DFT results

1. LuF3 (Pm-3m), F_i^{0}, simulation box of 32 atoms: HSE maximum change in position of a host atom 0.910 Å
2. Ag9In4 (P-43m), Ag_i^{0}, simulation box of 52 atoms: r²SCAN maximum change in position of a host atom 0.610 Å